Computed values

We ran PET-MAD-S 1.6 (machine-learned potential) on orthorhombic WTi<sub>2</sub>Si<sub>6</sub> (space group C222) and found that its volume of the conventional unit cell (Z = 2) is 244.3 Å³ and its volume per atom is 13.57 Å³.

We ran r2SCAN meta-GGA on rhombohedral SnPu<sub>3</sub>Li<sub>3</sub>S<sub>8</sub> (space group R-3m) and found that its volume of the conventional unit cell (hexagonal axes, Z = 3) is 1008 Å³.